First-principles data

According to r2SCAN meta-GGA, InS (R3m) has a largest Pockels coefficient of 20.1 pm/V, a largest n3r of 740 pm/V and a largest n3r over the permittivity along the field of 18.8 pm/V.
According to r2SCAN meta-GGA, YNbPt2Sn2 (Pmn21) has a largest Pockels coefficient of 0.48 pm/V, a largest n3r of 37.4 pm/V and a largest n3r over the permittivity along the field of 1.68 pm/V.
According to r2SCAN and r2SCAN+rVV10, AuCN (gold monocyanide) (P6mm) has a largest Pockels coefficient of 1.82 pm/V, a largest n3r of 28.6 pm/V and a largest n3r over the permittivity along the field of 4.12 pm/V.
According to r2SCAN and r2SCAN+rVV10, CdZnTeSe (R3m) has a largest Pockels coefficient of 5.04 pm/V, a largest n3r of 95.7 pm/V and a largest n3r over the permittivity along the field of 9.47 pm/V.
According to r2SCAN and r2SCAN+rVV10, epsilon-gallium monotelluride has a largest Pockels coefficient of 2.43 pm/V, a largest n3r of 69.1 pm/V and a largest n3r over the permittivity along the field of 5.91 pm/V.
At the r2SCAN meta-GGA level, Zn2Ge2AsP3 (C2) shows a largest Pockels coefficient of 3.31 pm/V, a largest n3r of 124 pm/V and a largest n3r over the permittivity along the field of 9.68 pm/V.
According to r2SCAN meta-GGA, TiPtSi (F-43m) has a largest Pockels coefficient of 1.05 pm/V, a largest n3r of 69.0 pm/V, a largest n3r over the permittivity along the field of 3.20 pm/V and a refractive index of 4.033.
According to r2SCAN meta-GGA, CsMgCl3·6H2O (C2/c) has a largest Pockels coefficient of 0.00 pm/V, a largest n3r of 0.00 pm/V and a largest n3r over the permittivity along the field of 0.00 pm/V.
According to r2SCAN meta-GGA, MgBe2S3 (Cc) has a largest Pockels coefficient of 0.78 pm/V, a largest n3r of 7.61 pm/V and a largest n3r over the permittivity along the field of 1.01 pm/V.
At the r2SCAN meta-GGA level, YIn(AsO4)2 (I-4m2) shows a largest Pockels coefficient of 0.34 pm/V, a largest n3r of 2.24 pm/V and a largest n3r over the permittivity along the field of 0.23 pm/V.
At the r2SCAN and r2SCAN+rVV10 level, KTbGeS4 (P21) shows a largest Pockels coefficient of 3.81 pm/V, a largest n3r of 40.3 pm/V and a largest n3r over the permittivity along the field of 3.78 pm/V.
According to r2SCAN meta-GGA, SrTiTeO6 (P312) has a largest Pockels coefficient of 4.31 pm/V, a largest n3r of 35.7 pm/V and a largest n3r over the permittivity along the field of 2.44 pm/V.
According to r2SCAN meta-GGA, K4Al3Si3O12Cl (P-43n) has a largest Pockels coefficient of 0.61 pm/V, a largest n3r of 1.99 pm/V, a largest n3r over the permittivity along the field of 0.45 pm/V and a refractive index of 1.484.
At the r2SCAN meta-GGA level, Ca3La3(BO3)5 (P63mc) shows a largest Pockels coefficient of 0.35 pm/V, a largest n3r of 2.26 pm/V and a largest n3r over the permittivity along the field of 0.17 pm/V.
At the r2SCAN meta-GGA level, CdBeSe2 (I-42d) shows a largest Pockels coefficient of 2.46 pm/V, a largest n3r of 38.8 pm/V and a largest n3r over the permittivity along the field of 4.15 pm/V.
According to r2SCAN meta-GGA, defect chalcopyrite zinc aluminum selenide has a largest Pockels coefficient of 2.35 pm/V, a largest n3r of 31.4 pm/V and a largest n3r over the permittivity along the field of 3.78 pm/V.
At the r2SCAN meta-GGA level, Ga4GeS7 (Pc) shows a largest Pockels coefficient of 3.62 pm/V, a largest n3r of 49.9 pm/V and a largest n3r over the permittivity along the field of 3.54 pm/V.
According to r2SCAN meta-GGA, SrCaSi2P4 (I-4) has a largest Pockels coefficient of 4.51 pm/V, a largest n3r of 120 pm/V and a largest n3r over the permittivity along the field of 4.73 pm/V.
At the r2SCAN meta-GGA level, MgHgS2 (Pmc21) shows a largest Pockels coefficient of 6.51 pm/V, a largest n3r of 84.3 pm/V and a largest n3r over the permittivity along the field of 7.00 pm/V.
According to r2SCAN meta-GGA, LiMgAlH6 (P321) has a largest Pockels coefficient of 0.48 pm/V, a largest n3r of 3.47 pm/V and a largest n3r over the permittivity along the field of 0.36 pm/V.
At the r2SCAN meta-GGA level, Ba5HfN4F2 (Amm2) shows a largest Pockels coefficient of 12.9 pm/V, a largest n3r of 166 pm/V and a largest n3r over the permittivity along the field of 10.4 pm/V.
At the r2SCAN meta-GGA level, GaAl3N4 (Pm) shows a largest Pockels coefficient of 1.79 pm/V, a largest n3r of 17.6 pm/V and a largest n3r over the permittivity along the field of 1.88 pm/V.
At the r2SCAN and r2SCAN+rVV10 level, In7GaP8 (F-43m) shows a largest Pockels coefficient of 2.49 pm/V, a largest n3r of 74.9 pm/V, a largest n3r over the permittivity along the field of 5.99 pm/V and a refractive index of 3.108.
According to r2SCAN and r2SCAN+rVV10, BaCaZnP2 (Cmc21) has a largest Pockels coefficient of 3.68 pm/V, a largest n3r of 94.8 pm/V and a largest n3r over the permittivity along the field of 5.46 pm/V.
At the r2SCAN and r2SCAN+rVV10 level, BaGa2GeSe6 (BGGSe) (P1) shows a largest Pockels coefficient of 6.02 pm/V, a largest n3r of 101 pm/V and a largest n3r over the permittivity along the field of 7.13 pm/V.
At the r2SCAN and r2SCAN+rVV10 level, KP (potassium monophosphide) (P212121) shows a largest Pockels coefficient of 0.96 pm/V, a largest n3r of 10.4 pm/V and a largest n3r over the permittivity along the field of 1.29 pm/V.
According to r2SCAN and r2SCAN+rVV10, MoSe2 (molybdenum(IV) selenide) (P-6m2) has a largest Pockels coefficient of 0.01 pm/V, a largest n3r of 0.69 pm/V and a largest n3r over the permittivity along the field of 0.04 pm/V.